Simulation summary

At the r²SCAN level, the (11-20) facet of BGe2Mn6 (space group P-62m, No. 189) (terminated by 2 Mn, with Ge2B beneath and, on the other side, Mn-terminated, with 2 Mn beneath) shows a surface energy γ̄ (mean of top and bottom surfaces) of 1.61 J/m² and a mean tensile surface stress averaged over in-plane directions of 0.9 N/m.